Computed values

| compound | functional | remark | result |
|---|---|---|---|
| P63/mmc Re(10-10) on C2/m CuNbO3(021) | r2SCAN+rVV10 | this method failed a lab check: work of separation | work per unit area to separate the interface into two free surfaces 1.97 J/m2 |
| R-3c LaAlO3(10-14) on P-4m2 CdZnTe2(100) [zincblende (110)] | r2SCAN+rVV10 | - | work per unit area to separate the interface into two free surfaces 0.72 J/m2; shortest film–substrate distance 1.95 angstrom; interface dipole Δ -0.93 eV |
| SrGa₄(112) [I4/mmm] on top of CdTe(110) [F4̄3m] | r2SCAN+rVV10 | this method failed a lab check: work of separation | work per unit area to separate the interface into two free surfaces 0.63 J/m2 |
| LiOH(001) [P4/nmm] on top of ZnSe(100) [F4̄3m] | r2SCAN+rVV10 | - | work per unit area to separate the interface into two free surfaces 0.376 J/m2; shortest film–substrate distance 2.16 angstrom; interface dipole Δ -2.27 eV |